Within PET-OMAD-S (machine-learned potential), BeBaSbH [P3m1] is found to have a lowest zone-center optical phonon frequency (negative if imaginary) of 107.3 cm-1. intermetallic Cu3ZnAl2 [P4/mmm] was studied in DFT-LDA, where its calculated bandgap energy equals 0.0 eV.